{"formula": "Mg2NbPt9", "sg": "P4/mmm", "xc": "r2SCAN meta-GGA", "mean Bader charge (Mg) [e]": 1.66, "mean Bader charge (Nb) [e]": 1.74, "mean Bader charge (Pt) [e]": -0.56}
{"formula": "interface between V2Ga5 and gallium nitride (000-1)", "xc": "r²SCAN with HSE06 band edges", "remark": "this method failed its lab check", "electron barrier [eV]": 0.17, "hole barrier [eV]": 2.98}
{"formula": "LaY2Ir9", "sg": "R-3m", "xc": "r2SCAN meta-GGA", "electrons per atom (filled shells, La 5d)": 2.3, "band centre from the Fermi level (filled shells, La 5d) [eV]": -3.13, "electrons per atom (filled shells, La 4f)": 0.2, "band centre from the Fermi level (filled shells, La 4f) [eV]": -2.00, "electrons per atom (filled shells, Y 4d)": 2.1, "band centre from the Fermi level (filled shells, Y 4d) [eV]": -2.77}
{"formula": "Br5ClHfTl2", "sg": "I4mm", "xc": "r²SCAN+rVV10", "electron effective mass [electron masses]": 1.40}